[r²SCAN shifted to the HSE06 gap] tetragonal CsK2NbO4 [I-42m]: absorption threshold for vertical transitions at α = 1 μm⁻¹ = 6.03 eV, theoretical absorption edge offset above E_g = 0.58 eV, absorption threshold for vertical transitions at α = 10 μm⁻¹ = 6.65 eV, α_dir(589 nm) = 0.00 per μm, ideal solar cell efficiency for a 0.5 μm thick absorber with direct absorption only = 0.0 %
[r²SCAN shifted to the HSE06 gap] hexagonal BaYSi4N7 [P63mc]: absorption threshold for vertical transitions at α = 1 μm⁻¹ = 4.69 eV, theoretical absorption edge offset above E_g = 0.48 eV, absorption threshold for vertical transitions at α = 10 μm⁻¹ = 5.25 eV, α_dir(589 nm) = 0.00 per μm, ideal solar cell efficiency for a 0.5 μm thick absorber with direct absorption only = 0.0 %
[r²SCAN+rVV10 shifted to the HSE06 gap] Re2Sb4O13 [P-1]: absorption threshold for vertical transitions at α = 1 μm⁻¹ = 3.77 eV, theoretical absorption edge offset above E_g = 0.09 eV, absorption threshold for vertical transitions at α = 10 μm⁻¹ = 4.14 eV, α_dir(589 nm) = 0.00 per μm, ideal solar cell efficiency for a 0.5 μm thick absorber with direct absorption only = 0.3 %
[r²SCAN shifted to the HSE06 gap] Cs2Cu(SeO4)2·4H2O [P21/c]: absorption threshold for vertical transitions at α = 1 μm⁻¹ = 4.81 eV, theoretical absorption edge offset above E_g = 0.13 eV, absorption threshold for vertical transitions at α = 10 μm⁻¹ = 6.25 eV, α_dir(589 nm) = 0.00 per μm, ideal solar cell efficiency for a 0.5 μm thick absorber with direct absorption only = 0.0 %
[r²SCAN shifted to the HSE06 gap] hexagonal Gd3MnGaS7 [P63]: absorption threshold for vertical transitions at α = 1 μm⁻¹ = 2.87 eV, theoretical absorption edge offset above E_g = 0.08 eV, absorption threshold for vertical transitions at α = 10 μm⁻¹ = 3.21 eV, α_dir(589 nm) = 0.00 per μm, ideal solar cell efficiency for a 0.5 μm thick absorber with direct absorption only = 5.9 %
[r²SCAN+rVV10 shifted to the HSE06 gap] orthorhombic LiHI [Immm]: absorption threshold for vertical transitions at α = 1 μm⁻¹ = 5.87 eV, theoretical absorption edge offset above E_g = 0.25 eV, absorption threshold for vertical transitions at α = 10 μm⁻¹ = 6.48 eV, α_dir(589 nm) = 0.00 per μm, ideal solar cell efficiency for a 0.5 μm thick absorber with direct absorption only = 0.0 %
[r²SCAN+U shifted to the HSE06 gap] monoclinic Na3MnSiO4(CO3) [P21/m]: absorption threshold for vertical transitions at α = 1 μm⁻¹ = 3.55 eV, theoretical absorption edge offset above E_g = 0.19 eV, absorption threshold for vertical transitions at α = 10 μm⁻¹ = 4.42 eV, α_dir(589 nm) = 0.00 per μm, ideal solar cell efficiency for a 0.5 μm thick absorber with direct absorption only = 1.0 %
[r²SCAN+U+rVV10 shifted to the HSE06 gap] CsLiMnCl4 [P21/m]: absorption threshold for vertical transitions at α = 1 μm⁻¹ = 5.55 eV, theoretical absorption edge offset above E_g = 0.07 eV, absorption threshold for vertical transitions at α = 10 μm⁻¹ = 6.57 eV, α_dir(589 nm) = 0.00 per μm, ideal solar cell efficiency for a 0.5 μm thick absorber with direct absorption only = 0.0 %
[r²SCAN+U shifted to the HSE06 gap] rhombohedral AlCr2VO6 [R3]: absorption threshold for vertical transitions at α = 1 μm⁻¹ = 3.14 eV, theoretical absorption edge offset above E_g = 0.05 eV, absorption threshold for vertical transitions at α = 10 μm⁻¹ = 4.12 eV, α_dir(589 nm) = 0.00 per μm, ideal solar cell efficiency for a 0.5 μm thick absorber with direct absorption only = 2.0 %
[r²SCAN shifted to the HSE06 gap] orthorhombic Sr2ZnS3 [Pnma]: absorption threshold for vertical transitions at α = 1 μm⁻¹ = 3.65 eV, theoretical absorption edge offset above E_g = 0.28 eV, absorption threshold for vertical transitions at α = 10 μm⁻¹ = 4.28 eV, α_dir(589 nm) = 0.00 per μm, ideal solar cell efficiency for a 0.5 μm thick absorber with direct absorption only = 0.6 %
[r²SCAN shifted to the HSE06 gap] AgBi2VO6 [R3]: absorption threshold for vertical transitions at α = 1 μm⁻¹ = 2.77 eV, theoretical absorption edge offset above E_g = 0.11 eV, absorption threshold for vertical transitions at α = 10 μm⁻¹ = 2.80 eV, α_dir(589 nm) = 0.00 per μm, ideal solar cell efficiency for a 0.5 μm thick absorber with direct absorption only = 7.2 %
[r²SCAN+U shifted to the HSE06 gap] ZnInMoF6 [P312]: absorption threshold for vertical transitions at α = 1 μm⁻¹ = 4.06 eV, theoretical absorption edge offset above E_g = 0.17 eV, absorption threshold for vertical transitions at α = 10 μm⁻¹ = 4.39 eV, α_dir(589 nm) = 0.00 per μm, ideal solar cell efficiency for a 0.5 μm thick absorber with direct absorption only = 0.0 %
[r²SCAN+rVV10 shifted to the HSE06 gap] C14H13CuN3OS [P-1]: absorption threshold for vertical transitions at α = 1 μm⁻¹ = 3.50 eV, theoretical absorption edge offset above E_g = 0.57 eV, absorption threshold for vertical transitions at α = 10 μm⁻¹ = 3.76 eV, α_dir(589 nm) = 0.00 per μm, ideal solar cell efficiency for a 0.5 μm thick absorber with direct absorption only = 1.8 %
[r²SCAN shifted to the HSE06 gap] M'-YTaO4 [P2/c]: absorption threshold for vertical transitions at α = 1 μm⁻¹ = 6.13 eV, theoretical absorption edge offset above E_g = 0.42 eV, absorption threshold for vertical transitions at α = 10 μm⁻¹ = 6.35 eV, α_dir(589 nm) = 0.00 per μm, ideal solar cell efficiency for a 0.5 μm thick absorber with direct absorption only = 0.0 %
[r²SCAN shifted to the HSE06 gap] hexagonal Na3HoSi2O7 [P63/m] (remark: 4f levels left out): absorption threshold for vertical transitions at α = 1 μm⁻¹ = 6.45 eV, theoretical absorption edge offset above E_g = 0.74 eV, absorption threshold for vertical transitions at α = 10 μm⁻¹ = 7.05 eV, α_dir(589 nm) = 0.00 per μm, ideal solar cell efficiency for a 0.5 μm thick absorber with direct absorption only = 0.0 %
[r²SCAN shifted to the HSE06 gap] monoclinic CsBr2F7 [P21/c]: absorption threshold for vertical transitions at α = 1 μm⁻¹ = 4.64 eV, theoretical absorption edge offset above E_g = 0.07 eV, absorption threshold for vertical transitions at α = 10 μm⁻¹ = 5.99 eV, α_dir(589 nm) = 0.00 per μm, ideal solar cell efficiency for a 0.5 μm thick absorber with direct absorption only = 0.0 %
[r²SCAN+rVV10 shifted to the HSE06 gap] monoclinic Cd(SeH)Br [C2/m]: absorption threshold for vertical transitions at α = 1 μm⁻¹ = 3.38 eV, theoretical absorption edge offset above E_g = 0.27 eV, absorption threshold for vertical transitions at α = 10 μm⁻¹ = 4.07 eV, α_dir(589 nm) = 0.00 per μm, ideal solar cell efficiency for a 0.5 μm thick absorber with direct absorption only = 1.6 %
[r²SCAN shifted to the HSE06 gap] rhombohedral TlBi2InO6 [R3]: absorption threshold for vertical transitions at α = 1 μm⁻¹ = 3.42 eV, theoretical absorption edge offset above E_g = 0.15 eV, absorption threshold for vertical transitions at α = 10 μm⁻¹ = 3.70 eV, α_dir(589 nm) = 0.00 per μm, ideal solar cell efficiency for a 0.5 μm thick absorber with direct absorption only = 1.5 %
[r²SCAN+rVV10 shifted to the HSE06 gap] monoclinic (C3H6O)(Br2) [C2/c]: absorption threshold for vertical transitions at α = 1 μm⁻¹ = 3.69 eV, theoretical absorption edge offset above E_g = 0.05 eV, absorption threshold for vertical transitions at α = 10 μm⁻¹ = 3.69 eV, α_dir(589 nm) = 0.00 per μm, ideal solar cell efficiency for a 0.5 μm thick absorber with direct absorption only = 0.6 %
[r²SCAN+rVV10 shifted to the HSE06 gap] triclinic C2H6MnO6P2 [P-1]: absorption threshold for vertical transitions at α = 1 μm⁻¹ = 6.95 eV, theoretical absorption edge offset above E_g = 1.31 eV, absorption threshold for vertical transitions at α = 10 μm⁻¹ = 8.30 eV, α_dir(589 nm) = 0.00 per μm, ideal solar cell efficiency for a 0.5 μm thick absorber with direct absorption only = 0.0 %
[r²SCAN+rVV10 shifted to the HSE06 gap] monoclinic K2Tl2CdCl6 [C2/m]: absorption threshold for vertical transitions at α = 1 μm⁻¹ = 4.67 eV, theoretical absorption edge offset above E_g = 0.22 eV, absorption threshold for vertical transitions at α = 10 μm⁻¹ = 5.08 eV, α_dir(589 nm) = 0.00 per μm, ideal solar cell efficiency for a 0.5 μm thick absorber with direct absorption only = 0.0 %
[r²SCAN+rVV10 shifted to the HSE06 gap] trigonal NaBaPuCl6 [P-31c]: absorption threshold for vertical transitions at α = 1 μm⁻¹ = 5.99 eV, theoretical absorption edge offset above E_g = 2.28 eV, absorption threshold for vertical transitions at α = 10 μm⁻¹ = 6.26 eV, α_dir(589 nm) = 0.00 per μm, ideal solar cell efficiency for a 0.5 μm thick absorber with direct absorption only = 0.0 %
[r²SCAN shifted to the HSE06 gap] orthorhombic La5Si3N9 [Cmce]: absorption threshold for vertical transitions at α = 1 μm⁻¹ = 3.18 eV, theoretical absorption edge offset above E_g = 0.26 eV, absorption threshold for vertical transitions at α = 10 μm⁻¹ = 3.58 eV, α_dir(589 nm) = 0.00 per μm, ideal solar cell efficiency for a 0.5 μm thick absorber with direct absorption only = 3.0 %
[r²SCAN+rVV10 shifted to the HSE06 gap] C4H10O2SSn [Pnma]: absorption threshold for vertical transitions at α = 1 μm⁻¹ = 5.29 eV, theoretical absorption edge offset above E_g = 0.07 eV, absorption threshold for vertical transitions at α = 10 μm⁻¹ = 6.03 eV, α_dir(589 nm) = 0.00 per μm, ideal solar cell efficiency for a 0.5 μm thick absorber with direct absorption only = 0.0 %